Simulation summary

Formula	Space group	Theory	Result
Cs$_2$LaBiTe$_4$	#10	r2SCAN+D4	lowest optical phonon frequency at Γ (imaginary shown as negative) 30.68 1/cm; orientationally averaged electronic relative permittivity ε$_r$,∞ 7.180; directionally averaged long-wavelength refractive index 2.680
Zr$_4$BTe$_4$	#12	PET-OMAD-S (machine-learned potential)	lowest optical phonon frequency at Γ (imaginary shown as negative) 65.25 1/cm